First-principles data

According to AMSET without the carriers' screening of phonons (r2SCAN's bands fitted to HSE06's, with spin-orbit coupling), Ag2ZnSiTe4 (I-4) (temperature: 300, bands: hse06, carriers: electrons, doping: 19) has an AMSET-predicted Seebeck coefficient α at room temperature for 10¹⁹ cm⁻³ electron doping of -101 uV/K, a (S²σ)_max (n-type, T = 300 K, AMSET) of 5.1 μW/(cm K²), an AMSET power factor at room temperature and optimal electron doping along the most favourable axis of 5.4 μW/(cm K²), an AMSET n-type PF_best/PF_worst at room temperature and the optimal doping for the best axis of 1.3 and a maximum n-type thermoelectric figure of merit at room temperature for an assumed κL of 0.14.